hexagonal LaPtSb in P-6m2, hexagonal by r2SCAN meta-GGA → cell volume (Z = 1) 76.83 Å³
Cs2TiW3O12 in R-3m by r2SCAN meta-GGA → unit cell volume (hexagonal axes, 54 atoms) 813.2 Å³
Sc2RhPd in P4/mmm by r2SCAN meta-GGA → conventional cell volume 68.80 Å³, number of formula units Z 1, volume per atom 17.20 Å³
CuAg2TeS3Cl in Cm by SevenNet-0+D3(BJ) (machine-learned potential) → unit cell volume 352.9 Å³, number of formula units Z 2, volume per atom 22.06 Å³
Ca3SeF3 in R-3 by r2SCAN meta-GGA → unit cell volume (hexagonal axes, 42 atoms) 804.3 Å³
P-phase sodium niobium oxide in Pbcm, orthorhombic by vdW-DF-cx → cell volume 477.6 Å³, number of formula units Z 8
tetragonal ordered Ga0.5Al0.5P in P-4m2, tetragonal by GFN1-xTB (tight binding) → unit-cell volume (4 atoms) 87.65 Å³
Hf8BN3O4 in R-3m by MACE-MPA-0 (machine-learned potential) → volume of the unit cell (hexagonal axes) 577.7 Å³, number of formula units Z 3, volume per atom 12.04 Å³
tetragonal Ti3Ni5Al2 in P4/mmm, tetragonal by DFT (PBEsol) → volume of the unit cell (10 atoms) 126.0 Å³
rhombohedral Pb2Zn3STe4 in R3m, rhombohedral by DFT (PBEsol) → conventional cell volume (hexagonal axes) 945.8 Å³, number of formula units Z 3
Co in Fm-3m by MACE-MPA-0 (machine-learned potential) → unit cell volume (4 atoms) 43.60 Å³, volume per atom 10.90 Å³
monoclinic silver antimony ditelluride in C2/m, monoclinic by r2SCAN meta-GGA → volume of the unit cell 226.3 Å³, number of atoms in the cell 8
orthorhombic Sr3Cu11 in Immm, orthorhombic by r2SCAN+rVV10 → volume of the conventional unit cell (Z = 2) 495.3 Å³
orthorhombic CaAgSb in Pnma, orthorhombic by DFT (PBEsol) → volume of the unit cell 287.6 Å³, number of formula units Z 4
Ca3Sc2S5 in R-3m by r2SCAN meta-GGA → volume of the unit cell (hexagonal axes, Z = 3) 615.0 Å³
cubic AuInCr4S8 in F-43m, cubic by r2SCAN meta-GGA → unit-cell volume (Z = 4) 1066 Å³